GaVO2 [R-3m, #166] / PBEsol+DMFT / γel 12.956 mJ/(mol K²)
Au5In2Sn2 [C2/m] / DFT-r2SCAN / energy above hull (E_hull) 30 meV atom⁻¹ / cohesive energy of the solid 3.32 eV atom⁻¹ / N(EF) 0.31 per eV per atom / Sommerfeld constant without mass enhancement 6.66 mJ/(mol K²) / calculated density 12.51 g/cm^3 / formation energy E_f calculated with spin–orbit coupling (SOC) -0.163 eV atom⁻¹
RhAl5 [Pmma] / DFT-r2SCAN / energy above hull (E_hull) 79 meV atom⁻¹ / cohesive energy of the solid 4.29 eV atom⁻¹ / N(EF) 0.23 per eV per atom / Sommerfeld constant without mass enhancement 3.24 mJ/(mol K²) / calculated density 4.01 g/cm^3
SnAg3Cl8 [C222, #21] / r²SCAN+rVV10 / energy above hull (E_hull) 13 meV atom⁻¹ / cohesive energy of the solid 2.83 eV atom⁻¹ / N(EF) 0.43 per eV per atom / Sommerfeld constant without mass enhancement 12.1 mJ/(mol K²) / calculated density 4.08 g/cm^3 / formation energy E_f calculated with spin–orbit coupling (SOC) -0.869 eV atom⁻¹
NiPt5Ge3 [Amm2, #38], at 6 GPa / PBEsol+DMFT / γel 5.238 mJ/(mol K²)
Cu4PdCa [P-6m2, #187] / DFT-r2SCAN / energy above hull (E_hull) 0.0 meV atom⁻¹ / cohesive energy of the solid 3.87 eV atom⁻¹ / N(EF) 0.30 per eV per atom / Sommerfeld constant without mass enhancement 4.20 mJ/(mol K²) / calculated density 7.24 g/cm^3
CaNiSb2 [P4/nmm], (100) surface, 4.3 Å film / PBEsol+DMFT / γel 7.552 mJ/(mol K²)
ZnNi2Co [R-3m, #166], (11-20) surface plane, 3.8 Å film / PBEsol+DMFT / γel 112.40 mJ/(mol K²)
Ba2Pd2Ag [C2/c] / DFT-r2SCAN / energy above hull (E_hull) 16 meV atom⁻¹ / cohesive energy of the solid 3.53 eV atom⁻¹ / N(EF) 0.38 per eV per atom / Sommerfeld constant without mass enhancement 4.45 mJ/(mol K²) / calculated density 7.37 g/cm^3
AlGa2ScO6 [C2/c, #15] / DFT-r2SCAN / 50 K vibrational entropy 5 J/(mol K) / 100 K vibrational entropy 29 J/(mol K) / 200 K vibrational entropy 94 J/(mol K) / 298 K vibrational entropy 156 J/(mol K) / 600 K vibrational entropy 300 J/(mol K) / 1000 K vibrational entropy 420 J/(mol K)
Ti2NiAu [P4mm] / DFT-r2SCAN / energy above hull (E_hull) 83 meV atom⁻¹ / cohesive energy of the solid 4.73 eV atom⁻¹ / N(EF) 0.64 per eV per atom / Sommerfeld constant without mass enhancement 6.08 mJ/(mol K²) / calculated density 9.66 g/cm^3 / formation energy E_f calculated with spin–orbit coupling (SOC) -0.386 eV atom⁻¹
Sn3InPd [C2/m, #12] / DFT-r2SCAN / energy above hull (E_hull) 143 meV atom⁻¹ / cohesive energy of the solid 3.38 eV atom⁻¹ / N(EF) 0.29 per eV per atom / Sommerfeld constant without mass enhancement 3.45 mJ/(mol K²) / calculated density 7.79 g/cm^3 / formation energy E_f calculated with spin–orbit coupling (SOC) -0.116 eV atom⁻¹
CoAu2PdIn [P3m1] / PBEsol+DMFT / γel 35.870 mJ/(mol K²)
Ni8Cu2Au [C2/m] / PBEsol+DMFT / γel 168.5 mJ/(mol K²)
Al2Zn3Ag8 [C2/m, #12] / DFT-r2SCAN / energy above hull (E_hull) 85 meV atom⁻¹ / cohesive energy of the solid 2.63 eV atom⁻¹ / N(EF) 0.27 per eV per atom / Sommerfeld constant without mass enhancement 8.2 mJ/(mol K²) / calculated density 8.20 g/cm^3
Ni2Te [Cmcm, #63], +1% biaxial strain in the (010) plane / PBEsol+DMFT / γel 11.538 mJ/(mol K²)
Al5Ni2Zr4 [P2/m, #10] / DFT-r2SCAN / energy above hull (E_hull) 147 meV atom⁻¹ / cohesive energy of the solid 5.03 eV atom⁻¹ / N(EF) 0.47 per eV per atom / Sommerfeld constant without mass enhancement 12.2 mJ/(mol K²) / calculated density 5.25 g/cm^3
TaGaMnO6 [P4_2nm, #102] / r²SCAN+U / molar heat capacity at constant volume at 50 K 17.1 J/(mol K) / molar heat capacity at constant volume at 100 K 55.8 J/(mol K) / molar heat capacity at constant volume at 200 K 124.2 J/(mol K) / molar heat capacity at constant volume at 298 K 163.8 J/(mol K) / molar heat capacity at constant volume at 600 K 205.2 J/(mol K) / molar heat capacity at constant volume at 1000 K 216.9 J/(mol K)
Mn8Ca5Sr3O21 [P1, #1] / r²SCAN+U / energy above hull (E_hull) 95 meV atom⁻¹ / N(EF) 0.10 per eV per atom / Sommerfeld constant without mass enhancement 8.5 mJ/(mol K²) / calculated density 4.61 g/cm^3
GaAl3PAs3 [Pm] / DFT-r2SCAN / wavenumber of the lowest-lying optical phonon at the Brillouin zone centre (negative if imaginary) 81.06 cm⁻¹ / directionally averaged linear coefficient of thermal expansion (CTE) at 300 K 4.716 10⁻⁶/K / thermodynamic Grüneisen parameter γth at 300 K 0.684 / Cp(300 K) 175.68 J/(mol K) / S(298.15 K) 208.16 J/(mol K)
In4PtSr [Cmcm, #63] / r²SCAN+rVV10, harmonic, at constant volume / harmonic heat capacity CV at 298 K (r2SCAN) 146.4 J/(mol K)
CaRuF6 [P312] / DFT-r2SCAN / 50 K vibrational entropy 24.0 J/(mol K) / 100 K vibrational entropy 66.4 J/(mol K) / 200 K vibrational entropy 145.6 J/(mol K) / 298 K vibrational entropy 208.0 J/(mol K) / 600 K vibrational entropy 333.6 J/(mol K) / 1000 K vibrational entropy 432.0 J/(mol K)
Al2IrSc [Cmcm, #63] / DFT-r2SCAN / energy above hull (E_hull) 75 meV atom⁻¹ / cohesive energy of the solid 5.49 eV atom⁻¹ / N(EF) 0.56 per eV per atom / Sommerfeld constant without mass enhancement 5.24 mJ/(mol K²) / calculated density 7.02 g/cm^3 / formation energy E_f calculated with spin–orbit coupling (SOC) -0.902 eV atom⁻¹
NiHfGe [Pnma, #62] / PBEsol+DMFT / γel 1.221 mJ/(mol K²)